- Na2CdO2 in I4/mmm, No. 139, carriers: electrons: PBEsol, with HSE06's band energies μn from full matrix elements, maximum over axes 88 cm2/V·s, basal-plane electron mobility (tetragonal, trigonal or hexagonal crystal) 41 cm2/V·s, c-axis electron mobility (tetragonal, trigonal or hexagonal) 88 cm2/V·s, product of the electron mobility and the 3/2 power of the relative DOS effective mass 26 cm2/V·s, momentum relaxation time τm of electrons 18 fs, magnitude of the thermoelectric power α for electron doping of 10¹⁸ cm⁻³ within that model 380 μV/K
- 2H-lead iodide in P-3m1, No. 164, carriers: electrons: PBEsol, with HSE06's band energies μn from full matrix elements, maximum over axes 56 cm2/V·s, μe ⊥ c 56 cm2/V·s, c-axis electron mobility (tetragonal, trigonal or hexagonal) 24 cm2/V·s, product of the electron mobility and the 3/2 power of the relative DOS effective mass 14 cm2/V·s, momentum relaxation time τm of electrons 10 fs, magnitude of the thermoelectric power α for electron doping of 10¹⁸ cm⁻³ within that model 390 μV/K
- ZnO in P42/mnm, carriers: electrons: PBEsol, with HSE06's band energies μn from full matrix elements, maximum over axes 470 cm2/V·s, basal-plane electron mobility (tetragonal, trigonal or hexagonal crystal) 370 cm2/V·s, c-axis electron mobility (tetragonal, trigonal or hexagonal) 470 cm2/V·s, product of the electron mobility and the 3/2 power of the relative DOS effective mass 54 cm2/V·s, momentum relaxation time τm of electrons 63 fs, magnitude of the thermoelectric power α for electron doping of 10¹⁸ cm⁻³ within that model 270 μV/K
- NaTaSe2 in P6_3/mmc, No. 194, carriers: electrons: PBEsol, with HSE06's band energies μn from full matrix elements, maximum over axes 220 cm2/V·s, basal-plane electron mobility (tetragonal, trigonal or hexagonal crystal) 130 cm2/V·s, c-axis electron mobility (tetragonal, trigonal or hexagonal) 220 cm2/V·s, density-of-states-mass-weighted electron mobility 370 cm2/V·s, momentum relaxation time τm of electrons 47 fs, magnitude of the thermoelectric power α for electron doping of 10¹⁸ cm⁻³ within that model 510 μV/K